Calculations on the point defect Zn_Sc in Ba3ScBi3 (Cmce) with the study of a defect (r2SCAN+rVV10, along one configuration coordinate) yield a FWHM of the defect emission band at 300 K of 0.24 eV and a defect Huang-Rhys factor S of 18.4.

Calculations on C4H4O4 (P2_1/c) with r2SCAN+rVV10 yield a mean C Bader volume of 7.9 Å³, a mean H Bader volume of 3.3 Å³ and a mean O Bader volume of 15.9 Å³.

With r2SCAN, we obtain for Ba2Pd3Zn5 (Ibam) a main component V_zz of the EFG tensor at Ba of -0.63 ×10²¹ V/m², an EFG asymmetry (Ba) of 0.69, a magnitude of the Ba quadrupole coupling constant of 3.59 MHz and a highest pure quadrupole resonance frequency of barium of 1.93 MHz.

Calculations on MgAg2In (P4/mmm) with r2SCAN yield an unscreened Drude ħω_p of 7.28 eV, a lowest bare plasma energy over all polarisations of 6.56 eV, a lowest volume plasmon energy E_p of 9.33 eV, a negative of the ratio of the real to the imaginary part of the permittivity at 633 nm of 0.57, a solar energy absorption of an opaque layer of 23 % and a daylight transmittance of a 10 nm film of 17 %.

With r2SCAN+SOC, we obtain for Ca4Mg4Sn3Ge (I4mm) an enthalpy of mixing ΔH_mix from the P4/nmm end members CaMgSn and CaMgGe of 9.972 meV per atom.

Calculations on YVSe2S2 (P-1) with r2SCAN+rVV10 yield a m_h* (DOS) of 2.5 m0, a N_v at 300 K of 1e+20 cm^-3 and a splitting of the top two valence bands of 0.25 eV.

Calculations on Sr3Zn2Ge4 (C2/m) with r2SCAN yield an average net Bader charge per Sr atom of 1.38 e, an average net Bader charge per Zn atom of -0.15 e and an average net Bader charge per Ge atom of -0.96 e.

With HSE06 + SOC, we obtain for antimony tritelluride (P-3m1) an undoped thermopower at 300 K with ∇T along a of -85 μV K⁻¹, an undoped thermopower at 600 K with ∇T along a of -58 μV K⁻¹, an undoped thermopower at 900 K with ∇T along a of -43 μV K⁻¹, a thermopower S (undoped, c direction, 300 K) of 356 μV K⁻¹, a thermopower S (undoped, c direction, 600 K) of 297 μV K⁻¹ and a thermopower S (undoped, c direction, 900 K) of 224 μV K⁻¹.

With r2SCAN+rVV10, we obtain for C17H13BF4N2O3 (P-1) a shortest C–H bond length of 1.08 Å, a shortest C–O bond length of 1.21 Å, a shortest C–N bond length of 1.32 Å, a nearest-neighbour C–C distance of 1.36 Å and a shortest B–F bond length of 1.39 Å.

Calculations on Sr5N2Se2 (C2/m) (at a pressure of 4 GPa) with LDA yield a theoretical E_gap of 0.72 eV.

Calculations on C8H10CdCl2N4 (Pc) with r2SCAN+rVV10 shifted to the HSE06 gap yield a RI at 589 nm (along c) of 1.65, a refractive index n_b at 589 nm of 1.76 and a refractive index at 589 nm normal to the bc plane of 1.86.

With HSE06 with spin-orbit coupling, we obtain for stannous oxide (Pca2_1) a theoretical E_gap of 2.21 eV. Experiment gives SnO (P4/nmm) a band gap of 0.7 eV (indirect, approximate).

With r2SCAN, we obtain for RaSnF6 (R-3) (at a pressure of 12 GPa) a min. optical phonon freq. at Γ (imag. as negative) of 120.4 cm⁻¹, an average high-frequency dielectric constant of 2.531, a direction-averaged n(0) of 1.591 and a linear birefringence (e-ray index minus o-ray index) of 0.029.

Calculations on FeAlCrO4 (C2/c) with r2SCAN+U yield a theoretical smallest direct band-gap energy E_g,dir of 2.16 eV.

With r2SCAN, we obtain for a Ti8MnPd3In4(210) slab (P4/mmm) a surface energy per unit area of 1.55 J m⁻².

With r2SCAN, we obtain for Ti8C5 (R-3m) a hull distance of 53 meV per atom, a cohesion energy of 6.63 eV per atom and a density of 4.60 g/cm³.

Calculations on In4Sb3Bi (Amm2) with PET-MAD-S 1.6 (machine-learned potential) (remark: without LO-TO splitting) yield a top zone-centre optical mode of 172 cm⁻¹.

Calculations on InTaSe2 (P-6m2) with r2SCAN yield a mean In Bader volume of 30.2 Å³, a mean Ta Bader volume of 14.1 Å³ and a mean Se Bader volume of 25.6 Å³.

Calculations on the point defect Zr_Ti in titanium disilicide (P3_212) (1 out of 9) with PBEsol yield a substitution energy E_sub of 0.34 eV.

Calculations on BeO(10-10) [P6_3mc]/Mg2NF(001) [I4_1/amd] with r2SCAN+rVV10 yield a work of separation (WoS) of 1.29 J m⁻², a shortest distance across the interface of 1.78 Å and an interfacial dipole energy of 1.19 eV.

Calculations on LiFeV(PO4)2F2 (P1) with r2SCAN+U yield a formation energy of -2.52 eV per atom.

With r2SCAN, we obtain for ZrSi2 on Si(001), with segregated Ca an interfacial energy γ of 0.70 J m⁻².

With r2SCAN, we obtain for Ti6Nb21C26 (Fm-3m) a modulus of rigidity of 201 GPa and an elastic modulus (E) of 489 GPa.

With HSE06 + SOC, we obtain for electrons in MgGaRhO4 (Imma) an absolute Seebeck coefficient S(T = 900 K) at doping level N = 1e+18 cm⁻³ of -589 μV K⁻¹, an absolute Seebeck coefficient S(T = 900 K) at doping level N = 1e+19 cm⁻³ of -394 μV K⁻¹, an absolute Seebeck coefficient S(T = 900 K) at doping level N = 1e+20 cm⁻³ of -219 μV K⁻¹ and an absolute Seebeck coefficient S(T = 900 K) at doping level N = 1e+21 cm⁻³ of -124 μV K⁻¹.